Calculated properties

According to MACE-MPA-0 (machine-learned potential), YLiSSe (Cmm2) has a min. optical phonon freq. at Γ (imag. as negative) of 32.40 1/cm.
According to DFT-PBEsol, tetragonal RhCu2Ga (P4/mmm) (under uniaxial strain of +3% in the [110] direction, other dimensions fixed) has a min. optical phonon freq. at Γ (imag. as negative) of 138.6 1/cm.
At the DFT-HSE06 level, orthorhombic Ti2NbAl5 (Pmmm) shows a min. optical phonon freq. at Γ (imag. as negative) of 164.5 1/cm.
At the DFT-r2SCAN level, hexagonal CsSrCO3F (P-6m2) ((11-20) in-plane biaxial strain of +0.75%) shows a min. optical phonon freq. at Γ (imag. as negative) of 87.97 1/cm, a mean high-frequency relative permittivity of 2.433 and a mean long-wavelength refractive index of 1.560.
At the PET-OMat-S (machine-learned potential) level, trigonal MgSrAu2Zn2 (P-3m1) shows a min. optical phonon freq. at Γ (imag. as negative) of 48.93 1/cm.
At the AM05 level, B2 CoAl (Pm-3m) (+1.5% shear strain between [001] and [110]) shows a min. optical phonon freq. at Γ (imag. as negative) of 335.7 1/cm.
At the optB86b-vdW level, purple plague (AuAl2) (Fm-3m) shows a min. optical phonon freq. at Γ (imag. as negative) of 224.6 1/cm.
At the DFT-r2SCAN level, orthorhombic Ca3YLu2Ni6 (Cmmm) (at the lattice parameters of Ca3YLu2Rh6) shows a min. optical phonon freq. at Γ (imag. as negative) of 60.54 1/cm.
At the MACE-MPA-0 (machine-learned potential) level, CaFe2SiP (I4mm) shows a min. optical phonon freq. at Γ (imag. as negative) of 178.1 1/cm.
At the MACE-MPA-0 (machine-learned potential) level, cubic HfFeIrTl (F-43m) shows a min. optical phonon freq. at Γ (imag. as negative) of 120.1 1/cm.
According to PET-OMAD-S (machine-learned potential), tetragonal Ti6Zn2AlIn3 (I4mm) has a min. optical phonon freq. at Γ (imag. as negative) of 89.11 1/cm.
According to DFT-PBEsol, tetragonal Mn3Ga (uniaxial [001] strain of -1%) has a min. optical phonon freq. at Γ (imag. as negative) of 165.4 1/cm.